Mg2SiB6 in P6/mmm by r²SCAN -> mean atomic volume 9 Å^3/atom
NaAgCaCl4 in Imma, No. 74 by r2SCAN+rVV10 -> mean atomic volume 26 Å^3/atom
Cs2AgScCl6 in Fm-3m, No. 225 by r2SCAN+rVV10 -> mean atomic volume 28 Å^3/atom
ordered Cd0.2Hg0.4Zn0.4Te in R3m, No. 160 by PBEsol -> mean atomic volume 32 Å^3/atom